- NiO2 in #186: HSE06+D3(BJ) unit cell volume (Z = 2) 58.00 Å³
- CrAlScFeTe6 in #11: r²SCAN+rVV10 unit cell volume (20 atoms) 586.4 Å³
- Al2Ga4BP7 in #160: DFT-r2SCAN volume of the conventional unit cell (hexagonal axes) 804.2 Å³, number of formula units Z 3
- Pb2Cu2Ce in #139: PET-OMat-S (machine-learned potential) volume of the unit cell 238.6 Å³, number of atoms in the cell 10